SrGa₂As₂ (space group P6₃/mmc); DFT (r2SCAN); volume of the unit cell (Z = 2): 244.1 Å³
La₂Ru₄AlIn₃B₂ (space group I4mm); DFT (r2SCAN); volume of the unit cell: 438.6 Å³; number of formula units Z: 2; volume per atom: 18.28 Å³